Ag2MnPuO6 in P-1
functional: r2SCAN+U
cell volume: 123.0 Å³
number of formula units Z: 1
volume per atom: 12.30 Å³

cubic KBiHfTiO₆ in F-43m
functional: MACE-MPA-0 (machine-learned potential)
cell volume (40 atoms): 521.0 Å³

trigonal Sr₆NiAg in P-31c
functional: r2SCAN meta-GGA
cell volume: 710.7 Å³
number of atoms in the cell: 16
volume per atom: 44.42 Å³

tetragonal HfZr₄O₁₀ in I4/m
functional: r2SCAN meta-GGA
cell volume: 328.3 Å³
number of formula units Z: 2

monoclinic ordered Mg₀.₂₅Zn₀.₇₅Se in Cm
functional: DFT (PBE)
cell volume: 391.6 Å³
number of atoms in the cell: 16
volume per atom: 24.47 Å³

orthorhombic HfRuTiN₃ in Imm2
functional: DFT (PBEsol)
cell volume: 127.7 Å³
number of atoms in the cell: 12

trigonal TiNb₂Si₂C₅ in P3m1
functional: r2SCAN-L
cell volume (Z = 1): 124.3 Å³

orthorhombic CsGaOS in Pmm2
functional: DFT (PBE)
cell volume (4 atoms): 97.36 Å³
volume per atom: 24.34 Å³

cubic Na₆TiI₈ in Fm-3m
functional: r2SCAN meta-GGA
cell volume (Z = 4): 2109 Å³

tetragonal ordered Ba₀.₅Sr₀.₅Ag₂O₂ in I-4m2
functional: MACE-MPA-0 (machine-learned potential)
cell volume (20 atoms): 373.4 Å³

zinc-blende aluminum monophosphide
functional: r2SCAN meta-GGA
cell volume: 164.7 Å³
number of formula units Z: 4

B20 CoSi in P213
functional: DFT-LDA
cell volume (8 atoms): 82.98 Å³